Calculated properties

formula, space group, theory, maximum directional lattice thermal conductivity κ_lat at room temperature with the HSE06 hybrid functional [W/(m·K)]
BiAl(BO3)2, C2, HSE06, 3.93